DFT results

Crystal  Space group  Case  Functional  Remark  Result
Mg5 Pt6 Sn1  Cmmm, no. 65  -  r2SCAN  metallic, and in good metals electrons carry most of the heat  bulk-to-shear modulus ratio 2.08; longitudinal elastic wave velocity (vl) 4.39 km/s; transverse acoustic velocity 2.37 km/s; mean acoustic wave velocity 2.65 km/s; θ_Debye 314 K; minimum lattice thermal conductivity 0.81 W/(m·K)
GaTi3N2  P63/mmc  -  phonons alone in r²SCAN, at 300 K  -  r2SCAN electron mean free path at 300 K, including any spin-orbit correction 2.8 nm; phonon-limited electrical resistivity at 300 K 76.57 micro-ohm cm
FeSbO4 (iron(III) antimonate)  I-4m2, no. 119  -  r²SCAN+U  -  in-plane (ab) electron effective mass 0.52 m0; electron effective mass along the c axis 0.73 m0
Tb2HfAl9  P4/mmm  (113) surface  r2SCAN  -  specific surface energy 1.28 J m-2
Ba2 O6 Ru1 Zn1  Fm-3m, no. 225  +2% uniaxial strain along [111]  r2SCAN  not the ground state  wavenumber of the lowest-lying optical phonon at the Brillouin zone centre (negative if imaginary) 112.7 cm⁻¹
C11H15N3O4S  P-1, no. 2  -  r²SCAN+rVV10  -  principal component of the electric field gradient at the sulfur site 2.04 ×10²¹ V/m²; asymmetry parameter of the electric field gradient at S 0.74; magnitude of CQ(S) 3.42 MHz; highest pure quadrupole resonance frequency of sulfur 1.86 MHz
Mn1 Rh1 Si1  P-62m, no. 189  -  r2SCAN  -  shortest Rh–Si bond length 2.40 angstrom; shortest Mn–Si bond length 2.59 angstrom
Al2Te3 (aluminium telluride)  R-3c, no. 167  (0001) surface  r²SCAN+rVV10  -  surface semi-local DFT electron affinity (EA) 4.99 eV; E_vac − E_VBM (semilocal DFT) 5.55 eV
C4H12Br4FeN  F-43m, no. 216  -  r²SCAN+D3(BJ)  -  V/N 15.0 Å^3/atom
MoAlB MAB phase  -  -  r2SCAN  -  elastic tensor component C11 371 GPa; elastic tensor component C12 149 GPa; elastic tensor component C13 161 GPa; elastic tensor component C22 358 GPa; elastic tensor component C23 133 GPa; elastic tensor component C33 417 GPa
Sc3Fe4P4  Immm  -  r2SCAN  -  D(EF) 0.57 per eV per atom
SrGeTeO6  P312  Ge on Te's site, in the growth that favours it most  r²SCAN with HSE06 band edges  further charges may be stable  E_form at the VBM (q = -1) 5.24 eV; E_form at the VBM (q = -2) 8.17 eV